Computed values

alpha-cadmium phosphide by r²SCAN → mean atoms-in-molecules (AIM) basin volume for Cd 21.7 Å³, mean atoms-in-molecules (AIM) basin volume for P 27.1 Å³
Hf₃TiN₄ (Pmmm) by BLYP → volume 11.6 A^3/atom
NaAuSrSe₂ (P2/c) by PBEsol → hole effective mass mh* harmonically averaged over directions 0.627 mₑ, Voigt–Reuss–Hill shear modulus 13.92 GPa, aggregate Young's modulus Y (VRH) 36.78 GPa, VRH Poisson's ratio 0.321, polycrystalline longitudinal elastic wave velocity vl 3.020 km s⁻¹
VRh (Cmmm) by r²SCAN → (ρλ)_max (worst transport axis) 45.8 ×10⁻¹⁶ Ω m²
CaTa₂O(P₄O₁₃)(P₂O₇) (C2/m), Cl dopant on an O site (Cl_O), site 4i at 0.28 0 0.46 by r2SCAN with HSE06 band edges (remark: further charges may be stable) → transition level ε(+1/0) measured from the VBM 3.64 eV, transition level ε(+1/0) measured down from the CBM 1.18 eV
ZrNi₃Si₂ (C2/m) by r²SCAN → theoretical energy gap 0.00 eV
C14H4S12 (P-1), +2.4% biaxial strain in the (010) plane by HSE06+D3(BJ) → theoretical energy gap 2.05 eV
MgInGaSe₄ (I4̄) by r2SCAN+rVV10 → ΔE(VB1–VB2) 0.00 eV
GaSc₂N₃ (Imm2) by SOGGA11 → CBM effective mass 0.78 mₑ
Pd3AgGa2 (P4/mmm) by r²SCAN → optical absorption per unit volume of a small spherical particle in water between 400 and 700 nm 27 μm²/μm³, optical absorption per unit volume of a small spherical particle in water between 700 and 1350 nm 5.5 μm²/μm³
LiNbO3-type magnesium metastannate, at 600 K by r²SCAN → upper cut-off frequency enclosing 50% of the integrated spectral thermal conductivity κ(ω) for 100 nm grains 102 cm^-1, upper cut-off frequency enclosing 90% of the integrated spectral thermal conductivity κ(ω) for 100 nm grains 264 cm^-1
La₆RhCo (R3̄) by HSE06 → theoretical energy gap 0.00 eV